Computed values

crystal  space group  theory  result
Ba2LaAl2P4  C2/m  r2SCAN+rVV10  conventional cell volume 459.4 Å³; number of atoms in the cell 18
SrMg3Cd8Zn4Te16  I-4  HSEsol  unit cell volume 2111 Å³; number of formula units Z 2; volume per atom 32.99 Å³
Pb2CdI6  P-31m  rev-vdW-DF2  conventional cell volume (Z = 1) 381.7 Å³
Li4Tl2BiSb  R-3m  GGA-PBE  cell volume (hexagonal axes) 543.4 Å³; number of formula units Z 3
CoCuSn2  Pnnm  RPBE  conventional cell volume (Z = 2) 148.1 Å³
LuTl3  Pm-3m  GGA-PBEsol  unit cell volume 100.3 Å³; number of atoms in the cell 4; volume per atom 25.07 Å³
LiGaO2  Fd-3m  r²SCAN  unit cell volume 561.3 Å³; number of atoms in the cell 64
NiAuO2(NO3)  P-1  r2SCAN+rVV10  unit cell volume (32 atoms) 425.6 Å³
DySb3Se4S2  P21/m  r2SCAN+rVV10  volume of the unit cell (20 atoms) 513.6 Å³; volume per atom 25.68 Å³
Nb4Al3  I4/mmm  GGA-PBEsol  unit-cell volume (Z = 2) 238.6 Å³
HgHCl  P1  PET-OMAD-S+D3(BJ) (machine-learned potential)  cell volume 123.5 Å³; number of formula units Z 2
TiSbTe  Immm  r²SCAN  unit cell volume (12 atoms) 280.2 Å³
Sr2ZnAl3  Cm  GGA-PBEsol  conventional cell volume 286.2 Å³; number of formula units Z 2
Na3VO2F4  P1  r2SCAN+rVV10  unit cell volume 122.9 Å³; number of atoms in the cell 10
RbNaGeAs2  Ima2  PET-OMat-S (machine-learned potential)  conventional cell volume 662.7 Å³; number of formula units Z 4; volume per atom 33.13 Å³
CaAgO2  C2/m  BEEF-vdW  cell volume (16 atoms) 225.4 Å³; volume per atom 14.09 Å³